DFT results

Crystal & Space group & Theory & Result & lab value \\
\hline
ZnS & P3m1, no. 156 & r²SCAN & energy above the convex hull 0.0 meV atom⁻¹; crystal binding energy relative to isolated atoms 3.19 eV/atom; D$_{calc}$ 4.13 g cm⁻³ & ZnS (wurtzite, P63mc): density 4.09 g/cm³ (natural mineral); ZnS (zinc blende, F-43m): cohesive energy 609 kJ/mol \\
Ag$_{4}$AlSn & P4/mmm, no. 123 & r²SCAN & DOS at E$_{F}$ with SOC 0.21 per eV per atom & - \\